{"formula": "CFe2NbTa3", "sg": "Fd-3m, cubic", "xc": "PBE", "remark": "another spin order may be lower", "total spin moment [μB per formula unit]": 3.16}
{"formula": "Cs2O12PuTa3", "sg": "R-3m, rhombohedral", "xc": "r2SCAN+U", "total spin moment [μB per formula unit]": 0.00}
{"formula": "C2H7O8P2Yb", "sg": "P-1, triclinic", "xc": "r2SCAN+rVV10", "total magnetic moment [μB per formula unit]": 1.0}
{"formula": "Ge10LiMoSe4Te8", "sg": "Cm, monoclinic", "xc": "r2SCAN+rVV10", "net magnetisation per formula unit [Bohr magnetons]": 0.00}
{"formula": "Na2Sn4O9", "sg": "P-3c1", "xc": "HSE06", "total spin moment [μB/formula unit]": 0.00}
{"formula": "FeB-type TiSi", "sg": "Pnma", "xc": "LDA", "magnetic moment [μB/formula unit]": 0.00}
{"formula": "C4Mn3", "sg": "Immm, orthorhombic", "xc": "r²SCAN", "remark": "another spin order may be lower", "net moment [μB/formula unit]": 7.76}
{"formula": "BPS4", "sg": "I-4", "xc": "r2SCAN+rVV10", "magnetic moment [μB per formula unit]": 0.00}
{"formula": "B9Bi2S9", "sg": "P-3m1, trigonal", "xc": "r2SCAN+rVV10", "total magnetic moment [μB per formula unit]": 0.00}
{"formula": "Cs3Cu3Sb2", "sg": "R-3m, rhombohedral", "xc": "r2SCAN+rVV10", "magnetic moment [μB/formula unit]": 0.00}
{"formula": "Ba3Mo4O16Sn", "sg": "C2, monoclinic", "xc": "r²SCAN", "magnetic moment [μB/formula unit]": 0.00}
{"formula": "As4Ge2Ru7Sc4", "sg": "Fmm2, orthorhombic", "xc": "r²SCAN", "net magnetisation per formula unit [Bohr magnetons]": 0.00}
{"formula": "Ca6Ge2LiNiO12", "sg": "R32, rhombohedral", "xc": "r²SCAN", "total magnetic moment per formula unit [μB]": 0.00}
{"formula": "CuLi14MnO9", "sg": "P3, trigonal", "xc": "r2SCAN+rVV10", "remark": "doubtful: the run may have ended in a false, metastable or unconverged electronic or spin state; another spin order may be lower", "net magnetic moment [μB per formula unit]": 5.04}
{"formula": "Fe13Si3", "sg": "Pm-3m, cubic", "xc": "PBE", "total magnetic moment per formula unit [μB]": 22.74}
{"formula": "CrMnSi2", "sg": "P2_1, monoclinic", "xc": "PBEsol", "net magnetisation per formula unit [Bohr magnetons]": 1.94}